- monoclinic C12H8O2S (space group P2_1, no. 4): r²SCAN+rVV10 ⟨V_Bader⟩(C) 10.5 Å3, ⟨V_Bader⟩(H) 6.2 Å3, ⟨V_Bader⟩(O) 16.9 Å3, ⟨V_Bader⟩(S) 26.2 Å3
- orthorhombic La4Ge2N (space group Cmce, no. 64): DFT-r2SCAN ⟨V_Bader⟩(La) 24.7 Å3, ⟨V_Bader⟩(Ge) 39.9 Å3, ⟨V_Bader⟩(N) 15.3 Å3
- tetragonal NiMnTa4 (space group I422, no. 97): DFT-r2SCAN ⟨V_Bader⟩(Ta) 16.5 Å3, ⟨V_Bader⟩(Mn) 14.1 Å3, ⟨V_Bader⟩(Ni) 14.8 Å3
- Y4AsSe3 (space group I4/mmm): DFT-r2SCAN ⟨V_Bader⟩(Y) 16.0 Å3, ⟨V_Bader⟩(As) 33.6 Å3, ⟨V_Bader⟩(Se) 31.7 Å3
- orthorhombic GaSrBaGe (space group Amm2, no. 38): DFT-r2SCAN ⟨V_Bader⟩(Ba) 31.6 Å3, ⟨V_Bader⟩(Sr) 23.6 Å3, ⟨V_Bader⟩(Ga) 36.4 Å3, ⟨V_Bader⟩(Ge) 38.3 Å3
- monoclinic Pt4Ni3B2 (space group C2/m, no. 12): DFT-r2SCAN ⟨V_Bader⟩(Ni) 9.4 Å3, ⟨V_Bader⟩(Pt) 16.5 Å3, ⟨V_Bader⟩(B) 6.2 Å3
- Nb4O5 (space group P42/nmc): DFT-r2SCAN ⟨V_Bader⟩(Nb) 13.1 Å3, ⟨V_Bader⟩(O) 10.9 Å3
- monoclinic SnAgTeO6 (space group C2/c, no. 15): DFT-r2SCAN ⟨V_Bader⟩(Ag) 16.1 Å3, ⟨V_Bader⟩(Sn) 10.2 Å3, ⟨V_Bader⟩(Te) 8.6 Å3, ⟨V_Bader⟩(O) 13.6 Å3
- orthorhombic InAgAu2 (space group Pmmn, no. 59): DFT-r2SCAN ⟨V_Bader⟩(Au) 20.5 Å3, ⟨V_Bader⟩(Ag) 16.4 Å3, ⟨V_Bader⟩(In) 16.1 Å3
- Na2In3Ge (space group Cm): DFT-r2SCAN ⟨V_Bader⟩(Na) 10.6 Å3, ⟨V_Bader⟩(In) 33.4 Å3, ⟨V_Bader⟩(Ge) 33.8 Å3
- PtCuZn6 (space group R-3m): DFT-r2SCAN ⟨V_Bader⟩(Pt) 20.4 Å3, ⟨V_Bader⟩(Cu) 13.7 Å3, ⟨V_Bader⟩(Zn) 12.5 Å3
- monoclinic NiSc2Si2 (space group C2/m, no. 12): DFT-r2SCAN ⟨V_Bader⟩(Sc) 11.3 Å3, ⟨V_Bader⟩(Ni) 15.8 Å3, ⟨V_Bader⟩(Si) 21.1 Å3
- monoclinic AlInTl2Te4 (space group C2, no. 5): r²SCAN+rVV10 ⟨V_Bader⟩(Tl) 32.9 Å3, ⟨V_Bader⟩(In) 23.8 Å3, ⟨V_Bader⟩(Al) 8.9 Å3, ⟨V_Bader⟩(Te) 46.2 Å3
- cubic Pu2Ac2O7 (space group Fd-3m, no. 227): r²SCAN+U ⟨V_Bader⟩(Ac) 21.7 Å3, ⟨V_Bader⟩(Pu) 16.7 Å3, ⟨V_Bader⟩(O) 15.2 Å3
- triclinic C14H4Br10 (space group P-1, no. 2): r²SCAN+rVV10 ⟨V_Bader⟩(C) 9.4 Å3, ⟨V_Bader⟩(H) 5.6 Å3, ⟨V_Bader⟩(Br) 32.2 Å3
- Heusler InAg2Li: DFT-r2SCAN ⟨V_Bader⟩(Li) 3.6 Å3, ⟨V_Bader⟩(Ag) 23.2 Å3, ⟨V_Bader⟩(In) 20.9 Å3